Computed values

C9H5N3 [P21/c, monoclinic], S_N center, site 4e at 0.38 0.67 0.72, in equilibrium with the phases into which the crystal would decompose; r²SCAN+rVV10 with HSE06 band edges; formation energy with Fermi level at valence band top (charge 0) 1.20 eV; formation energy with Fermi level at valence band top (charge -1) 4.23 eV
ordered GaSb0.75As0.25 [P-43m, cubic], As_Sb center, in the growth that favours it most; r²SCAN+rVV10 with HSE06 band edges; formation energy with Fermi level at valence band top (charge 0) 0.01 eV
Ba3As2P4O16 [C2/c, monoclinic], As_i center, in the growth that favours it most; r²SCAN with HSE06 band edges (remark: further charges may be stable); formation energy with Fermi level at valence band top (charge +3) -4.35 eV; formation energy with Fermi level at valence band top (charge +2) -1.91 eV; formation energy with Fermi level at valence band top (charge +1) 0.55 eV; formation energy with Fermi level at valence band top (charge 0) 3.31 eV; formation energy with Fermi level at valence band top (charge -1) 6.56 eV; formation energy with Fermi level at valence band top (charge -2) 10.67 eV
4H-Ge [P63/mmc], C on Ge's site, site 4e at 0 0 0.09, in the growth that favours it most; r²SCAN with HSE06 band edges; formation energy with Fermi level at valence band top (charge 0) 2.39 eV